First-principles data

| Compound | Space group | Case | Theory | Remark | Result |
|---|---|---|---|---|---|
| delta-strontium metasilicate | - | oxygen-site vacancy, Wyckoff 2i, x = 0.43, y = 0.37, z = 0.4, growth conditions giving the defect its lowest formation energy | r2SCAN with HSE06 band edges | further charges may be stable | formation energy in the +2 charge state with the Fermi level at the valence band maximum -4.71 eV; formation energy in the +1 charge state with the Fermi level at the valence band maximum -1.46 eV; formation energy in the 0 charge state with the Fermi level at the valence band maximum 1.26 eV |
| Co-Ni compound Co$_2$Ni$_{13}$ | P$\bar{1}$ | - | r2SCAN meta-GGA | - | single-crystal elastic constant C11 394 GPa; single-crystal elastic constant C12 118 GPa; single-crystal elastic constant C13 149 GPa; single-crystal elastic constant C22 421 GPa; single-crystal elastic constant C23 120 GPa; single-crystal elastic constant C33 389 GPa |
| yttrium copper oxide YCuO$_3$ | P$\bar{4}$m2 | - | r2SCAN+U | - | net magnetization 0.0 μ_B/atom |
| largely disordered CaIr/a-HfSiO$_4$ gate stack | - | - | r2SCAN meta-GGA | a learned potential made the glass; this method failed its lab check | eWF 3.712 eV |
| Sr-Au-In-Ag compound Sr$_4$Au$_4$InAg$_3$ | P1 | - | DFT (PBEsol) | - | density of states N(E) averaged over approximately E$_F$ ± 0.4 eV 0.457 states/eV per atom; shear modulus (VRH average) 19.14 GPa; E$_{Hill}$ 51.80 GPa; highest Gamma-point phonon wavenumber of the calculated cell 150.0 cm-1; ΔE$_{mix}$ vs. C2/m SrAuAg and C2/m SrAuIn 10.29 meV atom⁻¹; Poisson's ratio (Voigt–Reuss–Hill average) 0.353 |
| BaSr | Cmmm | - | r2SCAN meta-GGA | - | hyperbolic window width 0.00 eV; mean imaginary dielectric constant ε₂ due to interband transitions at wavelengths of 800 to 2500 nm 22 |
| BaPt2O5 | C2/m | - | r2SCAN meta-GGA | the magnetic order is undecided | highest magnetic moment on any atom 0.19 μ_B; magnetisation μ$_{0M}$ 0.03 T; spin polarization ratio at the Fermi energy (absolute value) 40 %; energy gain of the FM state over the most stable alternative spin configuration 1 meV per magnetic atom |
| hafnium nickel boride HfNi$_2$B$_2$ | I4/mmm | - | r2SCAN meta-GGA | - | product of resistivity and electron mean free path along the least favourable axis 14.5 ×10⁻¹⁶ Ω m² |
| calcium zinc arsenide CaZnAs$_2$ | P4/nmm | - | r2SCAN meta-GGA | - | density of states at the Fermi energy 0.17 per eV per atom |
| palladium aluminum fluoride PdAlF$_6$ | P$\bar{1}$ | - | r2SCAN meta-GGA | - | single-crystal elastic constant C44 65.6 GPa; single-crystal elastic constant C55 62.2 GPa; single-crystal elastic constant C66 43.5 GPa; single-crystal elastic constant C14 31.2 GPa; single-crystal elastic constant C15 -11.1 GPa; single-crystal elastic constant C16 5.9 GPa |
| V(SH)S | P2$_1$/m | - | r2SCAN+rVV10 | - | hull distance 19 meV atom⁻¹; cohesive energy 4.19 eV/atom; theoretical density 2.88 g/cm3 |
| CsNa$_2$BN$_2$ | I4/mmm | - | HSE06+BSE | - | electron–hole binding energy of the lowest direct excitonic state 0.628 eV; refractive index at 589 nm including excitonic effects 2.058 |
| Ti-In compound Ti$_4$In$_3$ | P6/mmm | - | r2SCAN meta-GGA | - | real dielectric function ε$_1$(633 nm) 0.17; imaginary relative permittivity (2nk) at 633 nm 19 |
| copper phosphide Cu$_4$P | I$\bar{4}$2m | - | r2SCAN meta-GGA | - | calculated bandgap energy 0.0 eV |
| zinc lead fluoride ZnPbF$_6$ | R$\bar{3}$ | gold atom occupying a zinc lattice site, 1 of 4 replaced | DFT (PBEsol) | - | total spin magnetic moment of the cell 1.001 μ_B; maximum site-projected spin moment 0.567 μ_B |
| cesium terbium cadmium chloride CsTbCdCl$_6$ | P312 | - | r2SCAN+rVV10 | - | shortest Cd–Cl bond length 2.63 Å; shortest Tb–Cl bond length 2.65 Å; shortest Cs–Cl bond length 3.43 Å |
| delta-Lu$_6$UO$_{12}$ | - | - | r2SCAN meta-GGA | - | bulk modulus 155 GPa |
| La-Pd compound LaPd | Cmcm | - | r2SCAN meta-GGA | metallic, and in good metals electrons carry most of the heat | κ$_e$ (Wiedemann–Franz, 300 K) 32 W/mK; K/μ 4.01; v$_l$ 3.43 km s⁻¹; S-wave velocity V$_S$ 1.49 km s⁻¹; average sound velocity 1.68 km s⁻¹; Debye temperature (Θ$_D$) 170 K; κ$_{min}$ 0.41 W/mK |
| iridium tin boride Ir$_6$Sn$_5$B$_2$ | P$\bar{6}$2m | - | HSE06+SOC | - | intrinsic charge-carrier density (n$_i$, 300 K) 7.9e+20 cm^-3; intrinsic charge-carrier density (n$_i$, 600 K) 8.6e+20 cm^-3; intrinsic charge-carrier density (n$_i$, 900 K) 9.6e+20 cm^-3 |
| ordered In$_{0.75}$Ga$_{0.25}$N | Cm | gallium-on-indium antisite, 2a site (0, 0, 0), in equilibrium with the host's decomposition products | r2SCAN with HSE06 band edges | - | formation energy in the 0 charge state with the Fermi level at the valence band maximum 0.01 eV |
| Ru2Rh3Pt3 | Immm | - | r2SCAN meta-GGA | - | free-carrier plasma energy without interband screening 6.86 eV; lowest of the three principal unscreened plasma energies 6.04 eV; plasmonic FOM (−Re ε/Im ε) at 633 nm 0.98; solar absorptance at zero transmittance 18 %; luminous transmittance T$_{lum}$ for a 10 nm thin film 11 %; hyperbolic window width 0.00 eV |
| rubidium zinc neptunium chloride RbZn$_2$NpCl$_8$ | R$\bar{3}$ | - | r2SCAN+U | - | hull distance 47 meV atom⁻¹; theoretical density 3.59 g/cm3 |
| Ba$_3$GeO$_5$ | I4/mcm | valence-band holes | HSE06+SOC | - | Seebeck coefficient S at T = 900 K and doping concentration 1e+18 cm⁻³ 821 μV K⁻¹; Seebeck coefficient S at T = 900 K and doping concentration 1e+19 cm⁻³ 623 μV K⁻¹; Seebeck coefficient S at T = 900 K and doping concentration 1e+20 cm⁻³ 424 μV K⁻¹; Seebeck coefficient S at T = 900 K and doping concentration 1e+21 cm⁻³ 224 μV K⁻¹ |
| Cu$_2$GaBSe$_4$ | I$\bar{4}$ | - | HSE06 hybrid DFT | - | V/N 20 Å³/atom |
| rubidium lithium bismuth chloride Rb$_2$LiBiCl$_6$ | Fm$\bar{3}$m | - | r2SCAN+rVV10 | - | ΔH$_f$ -1.9 eV/atom |
| NaI$_3$O$_8$ | P$\bar{4}$ | - | HSE06 hybrid DFT | - | calculated bandgap energy 4.7 eV |
| Ga2AlBi3 | Pmm2 | - | DFT (PBEsol) | metallic, and in good metals electrons carry most of the heat; the lattice part leaves out scattering by electrons, so may be too high | minimum optical phonon frequency ω$_{min}$ at the Γ point (imaginary modes negative) 28.14 cm-1; Tr(κ$_L$)/3 at 300 K 11.41 W/mK; orientation-averaged phonon thermal conductivity at 300 K for isotopically pure material 11.45 W/mK |
| copper tin phosphide Cu$_4$SnP$_{10}$ | R3m | valence-band holes | HSE06+SOC | - | Seebeck coefficient S at T = 900 K and doping concentration 1e+18 cm⁻³ 701 μV K⁻¹; Seebeck coefficient S at T = 900 K and doping concentration 1e+19 cm⁻³ 555 μV K⁻¹; Seebeck coefficient S at T = 900 K and doping concentration 1e+20 cm⁻³ 362 μV K⁻¹; Seebeck coefficient S at T = 900 K and doping concentration 1e+21 cm⁻³ 181 μV K⁻¹ |
| La-Cu-Ni compound La$_6$Cu$_3$Ni | Amm2 | +0.5% strain applied along the [010] axis | PET-OMAD-S (machine-learned potential) | without LO-TO splitting | top zone-centre optical mode 129 cm-1 |
| lanthanum gallium antimonide LaGaSb$_2$ | C222$_1$ | - | r2SCAN+rVV10 | - | ΔH$_f$ -0.8 eV/atom |
| Hf-Co-Au compound HfCo$_2$Au | P4/mmm | - | r2SCAN meta-GGA | - | minimum optical phonon frequency ω$_{min}$ at the Γ point (imaginary modes negative) 109.0 cm-1 |
| thallium iron sulfide Tl$_3$Fe$_2$S$_4$ | Pnma | - | r2SCAN shifted to the HSE06 gap | - | calculated onset energy in excess of the band gap E$_g$ 0.26 eV; photon energy at which the direct absorption coefficient reaches 10 μm⁻¹ 2.47 eV; direct-transition absorption coefficient α(589 nm) 0.00 per μm; ideal solar cell efficiency for a 0.5 μm thick absorber with direct absorption only 15.7 % |